DFT results

At the MACE-MPA-0 (machine-learned potential) level, Ba4S3Te (No. 47) shows a conventional cell volume of 291.1 Å³ and a number of formula units Z of 1. At the vdW-DF-cx level, layered LiTiS2 (P-3m1) shows a unit-cell volume (4 atoms) of 62.92 Å³. According to MACE-MPA-0 (machine-learned potential), VCu3Se4 (No. 44) has a conventional cell volume of 711.9 Å³ and a number of formula units Z of 4. At the r2SCAN level, Lu3MoO6(BO3) (P63) shows a conventional cell volume of 322.3 Å³, a number of formula units Z of 2 and a volume per atom of 11.51 Å³. According to PBE, Si2GeO6 (No. 5) has a cell volume V of 246.4 Å³, a number of atoms in the cell of 18 and a volume per atom of 13.69 Å³. At the r2SCAN level, V4KO10 (No. 63) shows a volume of the conventional unit cell of 795.0 Å³ and a number of atoms in the cell of 60. According to r2SCAN, Ba4AlSbO8 (Cmmm) has a volume of the conventional unit cell (28 atoms) of 429.8 Å³. According to r2SCAN, CrYB4 (No. 55) has a cell volume (Z = 4) of 236.2 Å³ and a volume per atom of 9.840 Å³. At the r2SCAN level, Mo4RhPt3 (Amm2) shows a unit-cell volume (Z = 2) of 239.2 Å³. At the GFN1-xTB (tight binding) level, ordered AlP0.5As0.5 (No. 166) shows a unit cell volume (hexagonal axes, 24 atoms) of 551.7 Å³. According to SevenNet-0+D3(BJ) (machine-learned potential), Ba3Ti2O7 (I4/mmm) has a unit-cell volume (Z = 2) of 344.6 Å³. According to PET-OMat-S (machine-learned potential), AlMnSi (No. 107) has a volume of the conventional unit cell (Z = 2) of 73.02 Å³. At the r2SCAN level, NiTh2C3 (No. 71) shows a volume of the unit cell of 183.0 Å³, a number of formula units Z of 2 and a volume per atom of 15.25 Å³. According to PBEsol, Zn3Zr4Ta (No. 123) has a cell volume of 147.3 Å³, a number of formula units Z of 1 and a volume per atom of 18.41 Å³. At the SevenNet-0 (machine-learned potential) level, Zn3YN3 (No. 194) shows a volume of the conventional unit cell of 180.3 Å³ and a number of atoms in the cell of 14. At the BEEF-vdW level, SnTl2S3 (No. 12) shows a unit-cell volume of 731.0 Å³ and a number of formula units Z of 4.